Computed values

[DFT (r2SCAN)] Y3Au4Ge2Si2 (Immm): field gradient Vzz (Ge) = -8.25 ×10²¹ V/m², field gradient's asymmetry (Ge) = 0.47, quadrupole coupling size (Ge) = 39.1 MHz, highest NQR line (Ge) = 6.40 MHz, field gradient Vzz (Si) = -2.63 ×10²¹ V/m², field gradient's asymmetry (Si) = 0.97
[r2SCAN+D3(BJ)-ATM] C10H5ClO3 (P-1), at 6 GPa (remark: doubtful): hole mass (harmonic mean over directions) = 6.651 m_e
[DFT (r2SCAN)] LiSr2Fe2N3 (C2/c, No. 15): energy above hull = 0.0 meV/atom, cohesive energy = 4.31 eV/atom, density = 4.56 g/cm³
[DD-RSH-CAM] Si2(CN2)N2 (Aea2, No. 41), interstitial W: zero phonon line (electron capture at charge +1) = 4.38 eV, relaxation energy (electron capture at charge +1) = 1.20 eV, mean phonon energy (electron capture at charge +1) = 72 meV, lower bound on the Huang Rhys factor (electron capture at charge +1) = 16.6, classical barrier to nonradiative capture (electron capture at charge +1) = 2.12 eV, emission peak if radiative (electron capture at charge +1) = 3.19 eV
[r2SCAN and r2SCAN+rVV10] Al2Se3 (aluminum selenide) (Cc, No. 9) (remark: signs depend on the cell's orientation): Pockels coefficient (r13) = 0.98 pm/V, Pockels coefficient (r51) = 0.83 pm/V, Pockels coefficient (r53) = -0.22 pm/V, Pockels coefficient (r31) = 0.03 pm/V
[MACE-MPA-0 (machine-learned potential)] Mg2CdZn5O8 (R3m, No. 160), neutral interstitial Cu, 48-atom cell, from the pure elements: formation energy = 2.17 eV
[r2SCAN+U shifted to the HSE06 gap] Fe2MoO4 (molybdenum ferrite) (C2/m, No. 12): calculated onset above band gap = 0.04 eV, onset of direct absorption at 10 per μm = 2.15 eV, direct absorption at 589 nm = 8.2 per μm, efficiency of an ideal solar cell 0.5 μm thick by direct absorption = 26.5 %
[DFT (r2SCAN)] NaPt2Se3 (P63mc): distance to the next valence band = 0.00 eV
[DFT (r2SCAN)] Zr3SbN (Cmcm): absorption of a small sphere in water (400 to 700 nm) = 18 μm²/μm³, absorption of a small sphere in water (700 to 1350 nm) = 4.8 μm²/μm³
[DFT (r2SCAN)] LiScF4 (lithium scandium tetrafluoride) (I4_1/a, No. 88): density = 3.42 g/cm³, energy above competing phases = -8 meV/atom, cohesive energy = 5.41 eV/atom
[r2SCAN+rVV10] Zn4MnTe5 (Cm): elastic constant (C44) = 25.9 GPa, elastic constant (C55) = 21.8 GPa, elastic constant (C66) = 16.5 GPa, elastic constant (C15) = 2.5 GPa, elastic constant (C25) = 5.8 GPa, elastic constant (C35) = -8.2 GPa
[r2SCAN+U] Sr4NiO6 (R-3c): nearest neighbours (Ni–O) = 1.95 Å, nearest neighbours (Sr–O) = 2.43 Å
[r2SCAN+U] La2Ni2O5 (P4_2/m, No. 84), at 600 K: frequency below which heat is carried in 100 nm grains (50%) = 81 cm-1, frequency below which heat is carried in 100 nm grains (90%) = 329 cm-1
[DFT (r2SCAN)] Ti8Ni3Pd (P4/mmm): wavelength (dip in reflectance) = 420 nm, reflectance (dip in reflectance) = 46 %
[r2SCAN+rVV10 shifted to the HSE06 gap] C8H20N10Ni (P2_1/c, No. 14): onset of direct absorption at 1 per μm = 4.67 eV, calculated onset above band gap = 0.05 eV, onset of direct absorption at 10 per μm = 5.71 eV, direct absorption at 589 nm = 0.00 per μm, efficiency of an ideal solar cell 0.5 μm thick by direct absorption = 0.0 %
[DFT (r2SCAN)] Sr2Au3Al (Fmmm, No. 69): nearest neighbours (Au–Al) = 2.51 Å, nearest neighbours (Sr–Au) = 3.33 Å
[r2SCAN+U] CaMnHfO4 (Pmc21): volume = 12.1 Å³ per atom
[DFT (r2SCAN)] FrCoF3 (P6_3/mmc, No. 194), Fe replacing Co, 1 in 6 (remark: doubtful: the run may have ended in a false, metastable or unconverged electronic or spin state): calculated widest gap near the Fermi level = 0.630 eV, calculated gap between filled and empty levels = 0.030 eV
[DFT (r2SCAN)] BaLa2PtO5 (P4/mbm, No. 127): electrons per atom (filled shells, Ba 5p) = 5.9, band centre from the valence band top (filled shells, Ba 5p) = -12.26 eV, electrons per atom (filled shells, La 5d) = 1.2, band centre from the valence band top (filled shells, La 5d) = -3.28 eV, electrons per atom (filled shells, La 4f) = 0.2, band centre from the valence band top (filled shells, La 4f) = -2.29 eV
[r2SCAN+rVV10 with HSE06 band edges] zinc-blende ZnTe, F replacing Te, in the growth that favours it most: formation energy with Fermi level in mid gap = 1.96 eV
[r2SCAN+rVV10] Ca5Ag2N2 (C2/m, No. 12): resistivity times mean free path along worst axis = 59.4 ×10⁻¹⁶ Ω m²
[PBEsol+D3] NaLuTe2 (P-6m2, No. 187): density of states within about 0.4 eV of the Fermi level = 0.425 states/eV per atom
[hybrid DFT (HSE06)] TiNi2Ga (P4/mmm, No. 123), on the lattice of TiNi2Al (remark: without LO-TO splitting): highest zone-center phonon = 281 cm⁻¹
[hybrid DFT (HSE06)] Gd3ScO (Pm-3m, No. 221), at 1.5 GPa (remark: not the ground state): lowest optical phonon at the zone centre (negative if imaginary) = 95.03 cm⁻¹